Calculated properties

r2SCAN meta-GGA gives tetragonal MgTiAu₄ (No. 123) a field gradient Vzz (Mg) of 0.49 ×10²¹ V/m², a field gradient's asymmetry (Mg) of 0.00, a quadrupole coupling size (Mg) of 2.37 MHz, a highest NQR line (Mg) of 0.710 MHz, a field gradient Vzz (Ti) of -2.25 ×10²¹ V/m² and a field gradient's asymmetry (Ti) of 0.00.

r2SCAN meta-GGA gives rhombohedral CdCN₂ (No. 166) (+1.5% [11̄00] uniaxial strain, lateral dimensions fixed) an energy relative to the unstrained cell of 0.882 meV/atom and a uniaxial stress, positive in tension of 1.740 GPa.

r2SCAN with HSE06 band edges predicts that Cd on Zn's site in Cd3ZnO4 (Pmn21) (in the growth that favours it most) has a formation energy with Fermi level in mid gap of 0.38 eV.

r2SCAN+U gives Gd3UO7 (P-1) an electron density of states mass of 11 m_e, an effective density of conduction states at 300 K of 8.5e+20 per cm³, a distance to the next conduction band of its spin of 0.00 eV, a distance to the conduction bottom of the other spin of 0.14 eV, a hole density of states mass of 15 m_e and an effective density of valence states at 300 K of 1.4e+21 per cm³.

r2SCAN meta-GGA gives rhombohedral YMg₃Cu₈ (No. 160) a nearest neighbours (Cu–Cu) of 2.48 Å, a nearest neighbours (Mg–Cu) of 2.83 Å and a nearest neighbours (Y–Cu) of 2.93 Å.

r2SCAN meta-GGA gives orthorhombic CoNiAgIr (No. 25) (+1% [010] uniaxial strain, lateral dimensions fixed) a mean distance to the nearest neighbour of 2.553 Å, a shortest distance from Ni to its first shell of neighbours of 2.467 Å and a longest distance from Ni to its first shell of neighbours of 3.051 Å.

r2SCAN meta-GGA predicts that Pr2BiO2 (I4/mmm) has a field gradient Vzz (Bi) of -82.4 ×10²¹ V/m², a field gradient's asymmetry (Bi) of 0.00, a quadrupole coupling size (Bi) of 841 MHz, a highest NQR line (Bi) of 140 MHz, a field gradient Vzz (O) of 0.85 ×10²¹ V/m² and a field gradient's asymmetry (O) of 0.00.

r2SCAN+rVV10 predicts that hexagonal BaCuAs (No. 194) (remark: may be too low, without LO-TO splitting) has a highest phonon frequency of 200 cm-1.

DFT (PBEsol) gives tetragonal In₂SeS (No. 123) ((1+1) SL) a volume of 23.2 Å³ per atom.

r2SCAN+rVV10 predicts that C2/c Nb2O5(100) on Pmc21 InGaN2(010) [wurtzite (10-10)] has a work of separation of 1.28 J/m², a shortest distance across of 2.11 Å and an interface dipole of 1.21 eV.

r2SCAN+rVV10 with HSE06 band edges predicts that N on O's site in Au(SeO3)Cl (P-1) (site 2i at 0.09 0.0 0.68) has a unpaired electrons (charge +1) of 0.00, a unpaired electrons (charge 0) of 1 and a unpaired electrons (charge -1) of 0.00.

r2SCAN meta-GGA gives a (100)-oriented surface of tetragonal K₂Na(NH₂)₃ (No. 84) (top layer a half layer of K, then Na) an empty surface states below conduction bottom of 0.17 eV and a tensile surface stress averaged over directions of 0.0 N/m.